Calculated properties

According to HSE06, SrSnVO5 (C2/c) has an electronic dielectric constant of 3.80, a n of 1.95, a birefringence of 0.121, a sub-gap reflectivity R of 0.104 and an αel of 12.7 Å³ per formula unit.
At the r2SCAN and HSE06 level, BaGd2PtO5 (P4/mbm) shows an electronic dielectric constant of 4.82, a vibrational part of the static dielectric constant of 20.2, a n of 2.20, a birefringence of 0.071, a sub-gap reflectivity R of 0.140 and an αel of 17.3 Å³ per formula unit.
According to HSE06, monoclinic CsHSO4 has an electronic dielectric constant of 2.23, a n of 1.49, a birefringence of 0.033, a sub-gap reflectivity R of 0.039 and an αel of 7.99 Å³ per formula unit.
At the HSE06 level, K2Al2O3F2 (C2/m) shows an electronic dielectric constant of 2.15, a n of 1.47, a birefringence of 0.009, a sub-gap reflectivity R of 0.036 and an αel of 9.25 Å³ per formula unit.
At the r2SCAN level, HfTi2Ni4Sb4 (I-42m) shows an electronic dielectric constant of 19.3, a vibrational part of the static dielectric constant of 4.84, a n of 4.39, a birefringence of 0.033, a sub-gap reflectivity R of 0.395 and an αel of 42.4 Å³ per formula unit.
According to HSE06, TlClO3 (R3m) has an electronic dielectric constant of 3.10, a n of 1.76, a birefringence of 0.130, a sub-gap reflectivity R of 0.076 and an αel of 8.40 Å³ per formula unit.
According to r2SCANh, Sr2HfZrSe2S4 (P21/c) has an electronic dielectric constant of 7.58, a lowest zone-center optical phonon frequency of 30 cm-1 and a maximum phonon frequency ω_max at Γ (with NAC) of 396 cm-1.
At the HSE06 level, Sr2GdRuO6 (I4/m) shows an electronic dielectric constant of 4.93, a n of 2.22, a birefringence of 0.013, a sub-gap reflectivity R of 0.144 and an αel of 18.9 Å³ per formula unit.
At the HSE06 level, Li2Nb4O11 (C2/c) shows an electronic dielectric constant of 4.98, a n of 2.23, a birefringence of 0.089, a sub-gap reflectivity R of 0.145 and an αel of 27.9 Å³ per formula unit.
According to HSE06, PdAu2F8 (P21/c) has an electronic dielectric constant of 3.01, a n of 1.73, a birefringence of 0.298, a sub-gap reflectivity R of 0.072 and an αel of 15.1 Å³ per formula unit.
According to r2SCAN, InAl(BO3)2 (R-3) has an electronic dielectric constant of 3.27, a vibrational part of the static dielectric constant of 5.49, a n of 1.81, a birefringence of 0.088, a sub-gap reflectivity R of 0.083 and an αel of 9.38 Å³ per formula unit.
At the HSE06 level, C16H20CoO10 (P-1) shows an electronic dielectric constant of 2.83, a n of 1.68, a birefringence of 0.376, a sub-gap reflectivity R of 0.065 and an αel of 35.9 Å³ per formula unit.
At the HSE06 level, BaMn(PO4)F2 (P21/c) shows an electronic dielectric constant of 3.01, a n of 1.73, a birefringence of 0.161, a sub-gap reflectivity R of 0.072 and an αel of 11.3 Å³ per formula unit.
According to r2SCAN and r2SCAN+rVV10, Se2S (P21) has an electronic dielectric constant of 7.60, a vibrational part of the static dielectric constant of 0.94, a n of 2.76, a birefringence of 1.039, a sub-gap reflectivity R of 0.219 and an αel of 13.2 Å³ per formula unit.
At the HSE06 level, CaAl2O4 (P21) shows an electronic dielectric constant of 2.69, a n of 1.64, a birefringence of 0.014, a sub-gap reflectivity R of 0.059 and an αel of 7.67 Å³ per formula unit. Experiment gives CaAl2O4 (P21/c) a refractive index of 1.643 (at 589 nm) and a size of the birefringence of 0.02 (single crystal, at 589 nm).
At the r2SCAN+U and HSE06 level, AlW2MoO8 (P2/c) shows an electronic dielectric constant of 6.11, a vibrational part of the static dielectric constant of 12.1, a n of 2.47, a birefringence of 0.156, a sub-gap reflectivity R of 0.180 and an αel of 19.5 Å³ per formula unit.